Calculated properties

Within HSE06+D3, ZrS2I2 (space group No. 2) is found to have a unit cell volume of 317.5 Å³, a number of formula units Z of 2 and a volume per atom of 31.75 Å³.
Within r2SCAN, SnCdS2 (space group No. 164) is found to have a volume of the conventional unit cell (4 atoms) of 91.37 Å³ and a volume per atom of 22.84 Å³.
Within PET-OMat-S+D3(BJ) (machine-learned potential), Al4Se3S (space group No. 156) is found to have a cell volume of 190.1 Å³, a number of formula units Z of 1 and a volume per atom of 23.76 Å³.
La3Ni4 (space group No. 63) was studied in r2SCAN, where its cell volume V equals 561.4 Å³, its number of atoms in the cell equals 28 and its volume per atom equals 20.05 Å³.
Within EAM (force field), Ni3CuAl4 (space group No. 65) is found to have a unit cell volume (16 atoms) of 215.1 Å³ and a volume per atom of 13.45 Å³.
Within r2SCAN, KBi2CuS4 (space group No. 36) is found to have a unit cell volume of 796.8 Å³ and a number of atoms in the cell of 32.
Within r2SCAN, Ti5Si (space group No. 155) is found to have a conventional cell volume (hexagonal axes, 18 atoms) of 291.1 Å³ and a volume per atom of 16.17 Å³.
MnFeNi2P2 (space group Pmn21) was studied in PET-OMat-S (machine-learned potential), where its unit cell volume (12 atoms) equals 133.8 Å³.
Within PBE+U, Na4CrO4 (space group No. 2) is found to have a unit cell volume of 255.4 Å³ and a number of atoms in the cell of 18.
YScZnIn (space group No. 129) was studied in r2SCAN, where its unit-cell volume (8 atoms) equals 180.1 Å³.
Within r2SCAN, V3Al (space group No. 223) is found to have a volume of the unit cell of 113.5 Å³ and a number of atoms in the cell of 8.
Zn3SSeTe (space group Cm) was studied in r2SCAN+D3(BJ)-ATM, where its unit cell volume equals 277.4 Å³, its number of atoms in the cell equals 12 and its volume per atom equals 23.12 Å³.
Within PBE0, Ba16Hf7WO32 (space group No. 123) is found to have a unit cell volume of 927.9 Å³ and a number of atoms in the cell of 56.
Cs2CdSn3Se8 (space group No. 19) was studied in RPBE (remark: it relaxed far from the starting structure), where its unit-cell volume equals 2458 Å³, its number of formula units Z equals 4 and its volume per atom equals 43.89 Å³.
Within PBE, Li2Sb2SeS3 (space group No. 6) is found to have a unit cell volume of 182.8 Å³, a number of formula units Z of 1 and a volume per atom of 22.85 Å³.
Within PBEsol, half-Heusler ScPtSb is found to have a unit-cell volume of 251.6 Å³, a number of atoms in the cell of 12 and a volume per atom of 20.97 Å³.
β-dichromium nitride (space group No. 162) was studied in PBEsol, where its volume of the unit cell (Z = 3) equals 84.05 Å³ and its volume per atom equals 9.338 Å³.
TaTiCN (space group No. 25) was studied in r2SCAN, where its conventional cell volume equals 43.02 Å³ and its number of formula units Z equals 1.
SrEuCl4 (space group No. 123) was studied in r2SCAN+rVV10, where its cell volume V (6 atoms) equals 166.0 Å³ and its volume per atom equals 27.66 Å³.
Within r2SCAN, YSc2Zr2N5 (space group No. 160) is found to have a volume of the unit cell (hexagonal axes, Z = 3) of 367.5 Å³.
niobium carbide (space group No. 38) was studied in SevenNet-0 (machine-learned potential), where its unit-cell volume (Z = 2) equals 47.59 Å³.
Cu3AsSeS3 (space group No. 40) was studied in MACE-MPA-0 (machine-learned potential), where its unit cell volume equals 622.2 Å³ and its number of atoms in the cell equals 32.
Cs2S2O5 (space group No. 1) was studied in SevenNet-l3i5 (machine-learned potential), where its unit cell volume equals 226.2 Å³ and its number of atoms in the cell equals 9.
Within HSE06, RuCu8 (space group No. 139) is found to have a conventional cell volume of 219.2 Å³ and a number of atoms in the cell of 18.